Simulation summary

Task: estimate the r2SCAN+U result for Ba2YWO6 (space group R-3m).
Answer: total spin moment 0.00 μB per formula unit

Task: estimate the r2SCAN+rVV10 result for RbRuO3 (space group R-3).
Answer: net moment per formula unit 0.00 μB

Q: What does PBE give for Ni$_6$MgP$_4$ (space group P-6m2)?
A: The total magnetic moment is 0.00 μB per formula unit.

Task: estimate the r2SCAN+U result for Ni$_9$O$_{10}$ (space group C2/m).
Answer: total magnetic moment 0.00 μB/formula unit

Q: What does r²SCAN give for SnCoIn$_2$ (space group P6$_3$/mmc) (remark: another spin order may be lower)?
A: The total spin moment is 1.24 μB/formula unit.

Q: What does r2SCAN+rVV10 give for PdBaRbS$_7$ (space group Cm)?
A: The magnetic moment per formula unit is 0.00 μB.

Q: What does PBE+D3 give for Eu9MgB20O41S2 (space group P63/m)?
A: The total magnetic moment per formula unit is 57.00 Bohr magnetons.

Q: What does r²SCAN give for CdCu$_2$Zr (space group Fm-3m)?
A: The total magnetic moment per formula unit is 0.00 μB.

Task: estimate the r2SCAN+rVV10 result for IrRh$_3$La$_6$ (space group P2$_1$/m).
Answer: magnetic moment per formula unit 0.00 μB

Q: What does r²SCAN give for Mo$_7$ZrN$_8$ (space group P3m1)?
A: The total magnetic moment is 0.00 μB per formula unit.

Task: estimate the r²SCAN result for IOF3 (space group Cm).
Answer: total magnetic moment per formula unit 0.00 μB

Q: What does r²SCAN give for HfWC2 (space group R3m)?
A: The magnetic moment per formula unit is 0.00 μB.

Q: What does r²SCAN give for Co$_3$Th (space group Cmcm)?
A: The magnetic moment per formula unit is 4.2 μB.

Task: estimate the r2SCAN+U result for VTi$_2$O$_4$ (space group P1).
Answer: total spin moment per formula unit 1.67 μB

Task: estimate the r2SCAN+rVV10 result for rock-salt ZrN (space group Fm-3m).
Answer: magnetic moment 0.00 μB/formula unit

Q: What does r²SCAN give for Y2ZnAl2 (space group Immm)?
A: The total spin moment per formula unit is 0.99 μB.

Q: What does HSE06 give for W2Co2Ni3 (space group Cmmm) (remark: another spin order may be lower)?
A: The magnetic moment is 5.83 μB/formula unit.

Task: estimate the r2SCAN+rVV10 result for Zr$_2$CBr$_2$ MXene.
Answer: magnetic moment 0.00 μB/formula unit

Q: What does r²SCAN give for NiLaO$_3$ (space group Pbcm)?
A: The magnetic moment is 0.00 μB/formula unit.

Task: estimate the optB88-vdW result for Ti$_2$WHfO$_8$ (space group Cmmm) (remark: another spin order may be lower).
Answer: total magnetic moment 1.76 μB per formula unit

Task: estimate the PBEsol result for In$_2$Hg$_3$ (space group I-43d).
Answer: magnetic moment 0.00 μB per formula unit

Task: estimate the r2SCAN+rVV10 result for ZrHfBr$_8$ (space group C2).
Answer: total magnetic moment 0.00 μB/formula unit

Q: What does WC give for Ni$_2$Fe$_3$ (space group C2/m)?
A: The net moment per formula unit is 9.12 μB.

Task: estimate the MS-PBEl result for PdCo$_9$Fe$_2$ (space group P3m1) (remark: another spin order may be lower).
Answer: net moment 20.81 μB/formula unit

Task: estimate the r2SCAN+rVV10 result for AlLi$_2$NaF$_6$ (space group Pc).
Answer: magnetic moment 0.00 μB/formula unit

Task: estimate the PBEsol result for Y2FeAlO6 (space group Fm-3m) (remark: another spin order may be lower).
Answer: net moment per formula unit 1.0 μB

Q: What does r²SCAN give for NaCe2N3 (space group Immm)?
A: The net moment is 0.00 μB/formula unit.

Q: What does r²SCAN give for Sc4Ti9C11 (space group C2/m) (remark: the magnetic order is undecided)?
A: The total magnetic moment per formula unit is 1.75 Bohr magnetons.

Q: What does HLE17 give for MoCu$_2$Br$_6$ (space group R-3)?
A: The magnetic moment per formula unit is 2.00 μB.

Q: What does r²SCAN give for BaNi2P4 (space group Immm)?
A: The total magnetic moment is 0.00 μB/formula unit.

Task: estimate the r2SCAN+rVV10 result for Pu$_3$NpCs$_4$Se$_8$ (space group R-3m).
Answer: net moment per formula unit 0.00 μB

Q: What does r²SCAN give for Zr$_2$Sc$_2$CsN$_5$ (space group P6$_3$/mmc)?
A: The magnetic moment per formula unit is 0.00 μB.